Computed values

According to DFT (PBE), the Er-Hf-Fe-Sn compound ErHf4Fe5Sn5 (R3m) has a cell volume (hexagonal axes, Z = 3) of 920.7 Å³.

According to DFT (r2SCAN), the V-Fe-Co compound VFeCo6 (P-6m2) (remark: doubtful) has a cell volume (Z = 1) of 88.24 Å³.

According to r²SCAN+rVV10, MnUSe4 (P2/m) has a volume of the unit cell of 155.3 Å³ and a number of atoms in the cell of 6.

According to r²SCANh, Cu6TiSi2S9 (Imm2) has a volume of the conventional unit cell of 641.5 Å³ and a number of atoms in the cell of 36.

At the rigid-ion Morse (force field) level, zinc metasilicate (ZnSiO3) (C2/m) (remark: doubtful: it relaxed to a cell whose proportions differ from the given one's by over 8%) shows a unit cell volume of 215.8 Å³, a number of atoms in the cell of 20 and a volume per atom of 10.79 Å³.

According to PW91, MgZn3Cd2O6 (Cm) has a cell volume V of 328.6 Å³, a number of atoms in the cell of 24 and a volume per atom of 13.69 Å³.

According to DFT (r2SCAN), Mg3Zn3S4Te2 (P3m1) has a cell volume (12 atoms) of 290.5 Å³.

According to hybrid DFT (HSE06), Hg2GeTe4 (Fmm2) has a volume of the unit cell (28 atoms) of 986.5 Å³ and a volume per atom of 35.23 Å³.

At the DFT (r2SCAN) level, cesium lutetium sulfide (CsLuS2) (R-3m) shows a unit cell volume (hexagonal axes) of 333.7 Å³, a number of atoms in the cell of 12 and a volume per atom of 27.81 Å³.

According to DFT (PBEsol), the Ru-Rh compound Ru5Rh4 (I4/mmm) has a unit-cell volume of 241.4 Å³, a number of formula units Z of 2 and a volume per atom of 13.41 Å³.

At the DFT (LDA) level, lithium zinc phosphide (LiZnP) (F-43m) shows a cell volume V (Z = 4) of 177.4 Å³.

At the HISS level, the Hf-Pd-Au-Al compound HfPdAuAl (F-43m) shows a unit cell volume (Z = 4) of 271.8 Å³.

At the DFT (r2SCAN) level, tetragonal barium molybdate(VI) shows a volume of the conventional unit cell of 402.5 Å³ and a number of formula units Z of 4.

At the PET-OMat-S (machine-learned potential) level, Ge3Si11 (R3m) shows a volume of the unit cell (hexagonal axes) of 883.1 Å³ and a number of formula units Z of 3.

According to OFR2, ZrAgSn (F-43m) has a volume of the unit cell of 267.6 Å³, a number of formula units Z of 4 and a volume per atom of 22.30 Å³.

According to DFT (PBEsol), germanium carbide (GeC) (P42/mnm) has a cell volume (8 atoms) of 99.92 Å³ and a volume per atom of 12.49 Å³.

According to DFT (PBEsol), barium strontium calcium oxide (BaSr2CaO4) (Cmmm) has a conventional cell volume of 269.7 Å³ and a number of formula units Z of 2.

At the DFT (r2SCAN) level, TaVCo6 (P-6m2) shows a cell volume V of 89.07 Å³ and a number of atoms in the cell of 8.

According to DFT (PBEsol), magnesium hafnium titanium nitride (Mg3Hf2TiN6) (C2/m) has a unit-cell volume (24 atoms) of 255.8 Å³ and a volume per atom of 10.66 Å³.

According to SevenNet-0 (machine-learned potential), the Co-Ta compound CoTa2 (Fm-3m) has a conventional cell volume (Z = 4) of 205.9 Å³ and a volume per atom of 17.16 Å³.

According to DFT (r2SCAN), CaNiH3 (Pm-3m) has a conventional cell volume of 42.85 Å³ and a number of atoms in the cell of 5.

At the DFT (LDA) level, Mg3Cu2Ag3 (C222) shows a cell volume V of 245.2 Å³ and a number of atoms in the cell of 16.

According to r²SCAN+rVV10, Hf2SiAsTe2 (P-4m2) has a volume of the unit cell of 137.6 Å³ and a number of atoms in the cell of 6.

According to r²SCAN+rVV10, Cu3SI (P21) has a volume of the unit cell (Z = 2) of 192.2 Å³.